yttrium disilicide (space group C2/m, monoclinic) was studied in DFT (r2SCAN), where its dNN(Si–Si) equals 2.36 Å and its closest Y–Si contact distance equals 2.94 Å.

a rhombohedral GeTe(112̄0)/half-Heusler NbFeSb(110) heterostructure was studied in r2SCAN+rVV10 with HSE06 band edges, where its valence band offset ΔEv (positive if lower in the substrate) equals 0.526 eV and its conduction band offset ΔEc (positive if lower in the substrate) equals -0.0248 eV.

Ti₃V₂O₉ (space group C2/c, monoclinic) was studied in r2SCAN+U, where its compression modulus equals 219 GPa.

The (0 0 1) surface plane of ordered Rb₀.₈K₀.₂F (space group I4/m, tetragonal) (11.1 Å film) was studied in rev-vdW-DF2, where its calculated minimum direct band gap equals 4.720 eV.

Mg₂VBr₆ (space group C2/m, monoclinic) was studied in Boltzmann equation in r2SCAN+U+rVV10 (remark: without scattering by spins), where its κ_lat along the lowest-conductivity axis (T = 300 K, BTE, r²SCAN+U) equals 0.87 W/(m K) and its directionally averaged κL at 300 K (BTE, r2SCAN+U) equals 4.64 W/(m K).

In experiments on CrB (Cmcm), the work function is 3.02 eV (extrapolated to 0 K from linear high-temperature dependence). Within DFT (r2SCAN), the (1 1 2) surface plane of tetragonal chromium monoboride (terminated by B over Cr) is found to have an electron work function of 5.06 eV.

Within r2SCAN+U, RaEuCuFeO₅ (space group P4mm, tetragonal) is found to have a cell volume per atom of 13.5 Å³ per atom.

Within DFT (r2SCAN), Sc₄Pt₃Al₁₆ (space group P4/mmm, tetragonal) is found to have a L* of 80, a CIELAB red-green coordinate a* of -1, a yellowness (b*) of 1 and a C* of 2.